Calculated properties

We ran GGA-PBE on orthorhombic MgTiCl3 (space group #63) and found that its conventional cell volume is 437.6 Å³ and its number of formula units Z is 4. When rhombohedral graphite (C) (space group #166) is calculated with rev-vdW-DF2, the conventional cell volume (hexagonal axes, 6 atoms) is 52.08 Å³. When MgZnSe2 (space group P3m1) is calculated with GGA-PBE, the conventional cell volume is 202.1 Å³, the number of atoms in the cell is 8 and the volume per atom is 25.27 Å³. We ran PET-OMat-S+D3(BJ) (machine-learned potential) on orthorhombic NaCN (space group #62) (remark: doubtful: it relaxed to a cell whose proportions differ from the given one's by over 8%) and found that its conventional cell volume is 274.4 Å³, its number of formula units Z is 4 and its volume per atom is 22.86 Å³. When Ga7NAs6 (space group R3m) is calculated with PET-OMat-S (machine-learned potential), the conventional cell volume (hexagonal axes) is 926.6 Å³ and the number of formula units Z is 3. We ran r²SCAN on half-Heusler MgPtSn and found that its conventional cell volume is 249.7 Å³ and its number of formula units Z is 4. When tetragonal PtInAl (space group #129) is calculated with r²SCAN, the conventional cell volume (Z = 2) is 116.7 Å³. We ran DFT-LDA on monoclinic Al2B4N5P (space group #8) and found that its conventional cell volume (24 atoms) is 276.4 Å³. We ran DFT-LDA on 1T-TiTe2 (space group P-3m1) and found that its conventional cell volume is 76.18 Å³ and its number of formula units Z is 1. When orthorhombic KO2Cl (space group #63) is calculated with DFT-LDA, the conventional cell volume is 247.9 Å³ and the number of atoms in the cell is 16. We ran GGA-PBEsol on tetragonal Zr2Hf3N5 (space group #139) and found that its conventional cell volume (20 atoms) is 230.3 Å³. When orthorhombic Ga3AlN2Sb2 (space group #35) is calculated with GGA-PBEsol, the conventional cell volume is 294.5 Å³ and the number of formula units Z is 2. We ran GGA-PBE on CsAcBr4 (space group P4/nbm) and found that its conventional cell volume is 476.4 Å³ and its number of atoms in the cell is 12. When cubic ZrO2 is calculated with r²SCAN, the conventional cell volume is 131.9 Å³, the number of formula units Z is 4 and the volume per atom is 10.99 Å³. We ran MACE-MPA-0 (machine-learned potential) on orthorhombic MoGa2SbO8 (space group #65) (remark: not the ground state) and found that its conventional cell volume (Z = 2) is 269.1 Å³ and its volume per atom is 11.21 Å³. We ran rMS-RPBEl on orthorhombic In4S4TeSe (space group #44) and found that its conventional cell volume is 674.7 Å³ and its number of atoms in the cell is 20. When tetragonal RbBCl4 (space group #88) is calculated with r2SCAN+rVV10, the conventional cell volume is 635.0 Å³, the number of atoms in the cell is 24 and the volume per atom is 26.46 Å³. When Hf2Zr4FeSn2 (space group Amm2) is calculated with MACE-MPA-0 (machine-learned potential) (remark: doubtful: it relaxed to a cell whose proportions differ from the given one's by over 8%), the conventional cell volume is 378.4 Å³ and the number of formula units Z is 2. We ran PET-MAD-S 1.6+D3(BJ) (machine-learned potential) on monoclinic In2Ga3P5 (space group #5) and found that its conventional cell volume is 438.9 Å³ and its number of atoms in the cell is 20. We ran r²SCAN on rhombohedral In2Ga2Al3Sb7 (space group #160) and found that its conventional cell volume (hexagonal axes) is 1297 Å³ and its number of formula units Z is 3. When monoclinic SrCdGa (space group #12) is calculated with r²SCAN, the conventional cell volume (Z = 4) is 313.8 Å³. When SrYPt2Zn (space group F222) is calculated with r2SCAN+SOC, the conventional cell volume (20 atoms) is 457.1 Å³. When tetragonal SiS2 (space group #140) is calculated with r2SCAN0, the conventional cell volume is 215.4 Å³ and the number of formula units Z is 4. We ran HSE on monoclinic CdPb5S6 (space group #12) and found that its conventional cell volume (Z = 2) is 614.4 Å³.